Calculated properties

Ta4Ru2Rh7Pt7 [P4/mmm]; DFT (r2SCAN); cell volume V 592.0 Å³; number of atoms in the cell 40
Ga2Rh2YC [#69]; DFT (r2SCAN); cell volume V (Z = 4) 400.8 Å³